We ran DFT-LDA on tetragonal silver antimony disulfide in I41/amd and found that its energy relative to the C2/c phase is 29.28 meV atom⁻¹.